double perovskite Ba2MgWO6 [Fm-3m] by BLYP => calculated Eg 2.84 eV
tetragonal Ga2TeS2 [I4_1md, no. 109], N substituting for S (N_S) by r2SCAN+rVV10 with HSE06 band edges (remark: further charges may be stable) => N_unpaired (q = 0) 1, N_unpaired (q = -1) 0.00
Mg5Rh4Bi [P4/mmm] by DFT-r2SCAN => unscreened plasma energy of the conduction electrons 6.38 eV, minimum unscreened plasma energy over polarizations 4.39 eV, lowest plasmon energy ħω_pl 14.63 eV, plasmonic figure of merit −ε′/ε″ at 633 nm 0.93, solar absorptance at zero transmittance 27 %, luminous transmittance T_lum for a 10 nm thin film 33 %
monoclinic Li4MnTiO6 [C2, no. 5] by r2SCAN+U shifted to the HSE06 gap => direct absorption onset at α = 1 μm⁻¹ 4.33 eV, calculated blueshift of the absorption onset from the bandgap 0.25 eV, direct absorption onset at α = 10 μm⁻¹ 4.44 eV, direct absorption coefficient at 589 nm 0.00 per μm, ideal solar conversion efficiency of a 0.5 micron thick PV cell without phonon-assisted absorption 0.0 %
monoclinic Nb2IrTe6 [C2/m, no. 12] by r2SCAN+rVV10 => formation energy -0.41 eV atom⁻¹
Cs4Au3 [I-43d] by DFT-r2SCAN => DOS(EF) (with SOC) 1.07 per eV per atom
Ag(111)/InAs(111)A stack by r2SCAN+rVV10 => shortest interatomic distance across the interface 2.84 Å, interface dipole Δ 0.549 eV
monoclinic C5H9N3O [P2_1/c, no. 14] by r2SCAN+rVV10 => distance to the convex hull 201 meV atom⁻¹, atomisation energy per atom 4.45 eV atom⁻¹, ρ 1.48 g/cc
trigonal InAl3Sb3As [P3m1, no. 156] by HISS => calculated Eg^dir 0.620 eV
Nb2VW8 [C2/m] by DFT-r2SCAN => average Bader volume per Nb atom 14.2 Å3, average Bader volume per V atom 10.3 Å3, average Bader volume per W atom 17.1 Å3
amorphous 47.7Li2O–52.3B2O3 (mol%) by r2SCAN+rVV10 (remark: a learned potential made the glass) => ε∞ 2.40, static dielectric constant ε0 6.80
La0.5Bi0.5AlO3/KSbO3 on NdGaO3(001) by a dielectric-dependent hybrid + spin-orbit coupling (remark: this method failed a lab check: barrier for electrons) => ΔEc (KSbO3 relative to La0.5Bi0.5AlO3) -3.512 eV
orthorhombic Bi4Se3S3 [Pmc2_1, no. 26] by r2SCAN+rVV10 => distance to the convex hull 11 meV atom⁻¹, atomisation energy per atom 3.19 eV atom⁻¹, ρ 7.30 g/cc, formation energy with SOC -0.323 eV atom⁻¹
monoclinic Ti3Mn5P4 [Pm, no. 6] by DFT-r2SCAN => plasma frequency 2.01 eV, vF,rms 1.98 ×10⁵ m/s, product of electrical resistivity ρ and carrier mean free path λ 26.0 ×10⁻¹⁶ Ω m², lowest free-carrier plasma energy 1.77 eV, highest plasma frequency ωp in any direction 2.33 eV, ρλ product along the best axis 19.8 ×10⁻¹⁶ Ω m²
MgMo2O4 [Fd-3m], transition: Néel by HSE06 fit to orders => T_N^MF (HSE06, energy mapping) 692 K, Curie-Weiss temperature from HSE06 energy mapping -2053 K
YSc2ZnN [P4/mmm] by DFT-r2SCAN => volume per atom 18.5 Å3/atom
monoclinic Bi2CuTiO6 [P2_1/c, no. 14] by r2SCAN+U => distance to the convex hull 78 meV atom⁻¹, ρ 8.45 g/cc, formation energy with SOC -1.689 eV atom⁻¹
2H-WS2 [P6_3/mmc, no. 194], Cl-Re pair (Cl_S–Re_W) by DFT-HSE06 (remark: the donor level of Re_W is probably too deep) => pairing energy for Fermi energy at the valence band edge (positive means attraction) -0.66 eV, pairing energy for Fermi energy at the conduction band edge (positive means attraction) 0.98 eV, pairing energy for neutral pair from neutral constituents (positive means attraction) 1.01 eV
Sc4Zn3Sn [R-3m] by DFT-r2SCAN => C11 162 GPa, C12 50.4 GPa, C13 32.6 GPa, C33 162 GPa, C44 37.6 GPa, C14 -26.2 GPa
tetragonal La2RhCu3Sn4 [P-4m2, no. 115] by DFT-r2SCAN => imaginary dielectric function ε2 (interband only) at 0.5 eV 74, imaginary dielectric function ε2 (interband only) at 0.75 eV 36, imaginary dielectric function ε2 (interband only) at 1 eV 26, imaginary dielectric function ε2 (interband only) at 1.25 eV 23, imaginary dielectric function ε2 (interband only) at 1.5 eV 23, imaginary dielectric function ε2 (interband only) at 2 eV 17
monoclinic Ba2B4Se13 [P2_1/c, no. 14], N substituting for Se (N_Se), on the 4e position, fractional coordinates 0.09, 0.12, 0.49 by r2SCAN with HSE06 band edges => ZPL energy for electron capture by the 0 charge state 1.29 eV, reorganization energy for electron capture by the q = 0 defect 0.48 eV, average vibrational quantum for electron capture by a centre of charge 0 26 meV, classical energy barrier to non-radiative electron capture by the defect in charge state 0 0.35 eV, PL peak position for radiative electron capture by the 0 charge state 0.82 eV, luminescence band width at 300 K for capture of an electron by the defect with charge 0 0.38 eV
tetragonal MgRh4In3 [I4/mmm, no. 139] by DFT-r2SCAN => ρλ along the worst axis 24.7 ×10⁻¹⁶ Ω m²
ZrVSi on InAlAs2(001) by DFT-r2SCAN => interface energy per unit area -0.58 J/m²
Sb2S1.125Se1.875 [Pnma, no. 62], chemically disordered alloy by r2SCAN+rVV10 => formation energy -0.29 eV atom⁻¹
monoclinic ZrTiGaC [Pm, no. 6], 1/1 superlattice by DFT-r2SCAN => volume per atom 15.2 Å3/atom
amorphous Al2O3, Co on Al's site by DFT-HSE06 (remark: this method failed its lab check; a learned potential made the glass) => std. dev. of the +1/0 charge transition level (above VBM, over sites) 0.24 eV, std. dev. of the 0/-1 charge transition level (above VBM, over sites) 0.15 eV
tetragonal VCrPd [P4/nmm, no. 129] by DFT-r2SCAN => real part of the relative permittivity at 633 nm 3.2, imaginary dielectric function ε2(633 nm) 29
monoclinic V2Al3 [C2/m, no. 12], under uniaxial strain of +2% in the [001] direction by DFT-r2SCAN => lowest q = 0 optical phonon frequency ν_opt (minus sign if imaginary) 195.1 cm-1
CoSn3Te [P21] by r2SCAN+rVV10 => C44 40.9 GPa, C55 37.4 GPa, C66 31.9 GPa, C15 8.1 GPa, C35 -3.3 GPa
CaRhIn4 [Pmma], (001) surface, ending in Ca over 2 In by DFT-r2SCAN => outward relaxation of surface Ca atoms relative to the slab center -0.18 Å
monoclinic SnTaO3 [C2, no. 5], n-type conduction by HSE06 + spin-orbit coupling => peak thermoelectric power factor per relaxation time at 300 K 6.3 ×10¹⁰ W/(m K² s), peak thermoelectric power factor per relaxation time at 600 K 11 ×10¹⁰ W/(m K² s), peak thermoelectric power factor per relaxation time at 900 K 14 ×10¹⁰ W/(m K² s)
tetragonal Ba4Bi2O [I4/mmm, no. 139] by r2SCAN + spin-orbit coupling (remark: The undoped crystal's own electrons and holes change the coefficient by 10 μV/K or more up to 10¹⁸ per cm³ at 600 K and up to 10¹⁹ at 900 K, and the second set's often at heavier doping and lower temperature too. Those values hang on the gap, and on giving electrons and holes the same relaxation time. r2SCAN usually makes a gap too narrow. HSE06 gives these bands a gap of 0.48 eV) => intrinsic S at 300 K 54 uV/K, intrinsic S at 600 K 23 uV/K